Hg$_3$BeTe$_4$(001) in I-42m, no. 121, against: water by band alignment (HSE06, as a correction to r2SCAN+rVV10) -> minimum HSE06 band-edge margin of the lowest-energy surface for straddling the water redox potentials at neutral pH -0.24 eV